Within DFT (PBEsol), tulameenite (CuPt2Fe) is found to have a frequency of the lowest Γ-point optical mode (negative values denote imaginary frequencies) of 83.35 1/cm. Y6IrO12 in R-3 was studied in HSE06 hybrid DFT, where its largest single-site spin moment (m_max) equals 1.755 Bohr magnetons. KRbGe2Br6 in #15 was studied in r2SCAN+rVV10, where its Vzz at the Rb nucleus equals 4.01 ×10²¹ V/m², its EFG asymmetry parameter η at the Rb site equals 0.06, its magnitude of the Rb quadrupole coupling constant equals 13.0 MHz, its highest zero-field quadrupole resonance frequency of the Rb nuclei equals 6.48 MHz, its Vzz at the K nucleus equals -0.53 ×10²¹ V/m² and its EFG asymmetry parameter η at the K site equals 0.38. AgV3 in #221 was studied in DFT (PBEsol), where its DOS within ~0.2 eV of EF equals 1.652 states/eV per atom and its mean Fermi speed equals 2.396 10⁵ m/s.